CrNiO4 in Cmcm
functional: PBE
remark: doubtful
cell volume V: 281.9 Å³
number of atoms in the cell: 24
volume per atom: 11.75 Å³

AgNa2I3 in P-3m1
functional: LDA
cell volume V (Z = 1): 174.0 Å³

WHg2O4 in C2/c
functional: HSEsol
cell volume V: 453.0 Å³
number of formula units Z: 4

Mo7Ti in Im-3m
functional: MACE-MPA-0 (machine-learned potential)
cell volume V: 252.8 Å³
number of atoms in the cell: 16